Calculated properties

With r²SCAN+rVV10, we obtain for triclinic LaBi3O6 (P-1) a unit cell volume of 357.8 Å³ and a number of atoms in the cell of 20. Calculations on LaIr3 (R-3m) with LDA yield a unit cell volume (hexagonal axes) of 640.8 Å³ and a number of atoms in the cell of 36. Calculations on Mn2RhB2 (Cmmm) with PET-OMat-S (machine-learned potential) yield a unit cell volume of 97.72 Å³, a number of atoms in the cell of 10 and a volume per atom of 9.772 Å³. With PBEsol, we obtain for zinc-blende GaP (F-43m) a unit cell volume (Z = 4) of 160.7 Å³. Calculations on monoclinic Nb2Sn2Te5SSe2 (Cm) with r²SCAN+D3(BJ) yield a unit cell volume (24 atoms) of 682.2 Å³. With r2SCAN, we obtain for tetragonal LiSrSb (P4/nmm) a unit cell volume of 167.3 Å³ and a number of formula units Z of 2. Calculations on tetragonal Si3C (P-4m2) with r²SCAN+rVV10 yield a unit cell volume of 58.51 Å³, a number of formula units Z of 1 and a volume per atom of 14.63 Å³. With PBEsol, we obtain for rhombohedral CsBiSe2 (R-3m) a unit cell volume (hexagonal axes, 12 atoms) of 397.4 Å³. With PBEsol, we obtain for tetragonal FeNiGa2 (P4/mmm) a unit cell volume (Z = 1) of 46.60 Å³. With r2SCAN, we obtain for cubic Fe4Rh3Ir (Im-3m) a unit cell volume (16 atoms) of 215.0 Å³. With PET-OMat-S (machine-learned potential), we obtain for LiBiSe2 (R-3m) a unit cell volume (hexagonal axes) of 295.4 Å³ and a number of atoms in the cell of 12. Calculations on tetragonal SnGeS4 (I41/a) with rVV10 yield a unit cell volume of 587.1 Å³ and a number of formula units Z of 4. With PBEsol, we obtain for cubic Hf3ZrN4 (Pm-3m) a unit cell volume of 91.99 Å³ and a number of atoms in the cell of 8. Calculations on rhombohedral Mg2SiCO6 (R32) with PBE yield a unit cell volume (hexagonal axes) of 312.9 Å³, a number of atoms in the cell of 30 and a volume per atom of 10.43 Å³. Calculations on orthorhombic Y3Mg2RhIr2In (Amm2) with r2SCAN yield a unit cell volume of 373.1 Å³ and a number of atoms in the cell of 18. Calculations on tetragonal BaYCu2O5 (P4/mmm) with r2SCAN yield a unit cell volume (Z = 1) of 111.3 Å³. With PBEsol, we obtain for tetragonal V2Bi (I4/mmm) a unit cell volume of 216.5 Å³, a number of formula units Z of 4 and a volume per atom of 18.05 Å³. With r²SCAN+rVV10, we obtain for tetragonal Cu4HfTe4 (I-42m) a unit cell volume of 435.8 Å³ and a number of formula units Z of 2. With BLYP, we obtain for δ-CsPbI3 (Pnma) a unit cell volume of 1079 Å³ and a number of formula units Z of 4. With PBE, we obtain for orthorhombic MoNbCN (Pmm2) a unit cell volume of 86.54 Å³, a number of formula units Z of 2 and a volume per atom of 10.82 Å³. Calculations on cubic K2LiRhF6 (Fm-3m) with HSE06 yield a unit cell volume (Z = 4) of 528.2 Å³. With r²SCAN+D3(BJ), we obtain for Hf3Zr2S2Se8 (Cm) a unit cell volume of 745.1 Å³ and a number of formula units Z of 2. With r2SCAN, we obtain for hexagonal ZrNiGa (P-62m) a unit cell volume (9 atoms) of 139.9 Å³. Calculations on monoclinic Ga2TiO5 (C2/c) with GFN1-xTB (tight binding) yield a unit cell volume of 319.6 Å³, a number of atoms in the cell of 32 and a volume per atom of 9.986 Å³. Calculations on La3Ir2PtSn3 (P-62m) with r2SCAN yield a unit cell volume of 209.5 Å³ and a number of atoms in the cell of 9. Calculations on monoclinic CaNi3ZnAl (P2/m) with HISS yield a unit cell volume (6 atoms) of 88.94 Å³. With SCAN, we obtain for trigonal PbCd2Se2Te (P3m1) a unit cell volume of 158.0 Å³ and a number of atoms in the cell of 6. Calculations on cubic RaO (Fm-3m) with GAM yield a unit cell volume of 198.5 Å³, a number of atoms in the cell of 8 and a volume per atom of 24.81 Å³. With r2SCAN, we obtain for rhombohedral La4GeAsTe2 (R-3m) a unit cell volume (hexagonal axes, Z = 3) of 780.0 Å³. Calculations on tetragonal Pd5InAs (P4/mmm) with PET-MAD-S 1.6 (machine-learned potential) yield a unit cell volume (7 atoms) of 112.9 Å³. Calculations on chalcopyrite CuInTe2 with HSE06+D3 yield a unit cell volume (16 atoms) of 463.5 Å³. Calculations on orthorhombic Ti2Mo2C3N (Cmmm) with r2SCAN yield a unit cell volume of 162.9 Å³ and a number of formula units Z of 2.